DFT-r2SCAN predicts that Cu5Mg13Y5 (#63) has an E_hull of 0.0 meV per atom, an atomisation energy per atom of 2.87 eV/atom, a density of states at the Fermi level of 0.54 per eV per atom, a bare electronic specific heat coefficient γ of 29.4 mJ/(mol K²) and a mass per unit volume of 3.57 g/cm³.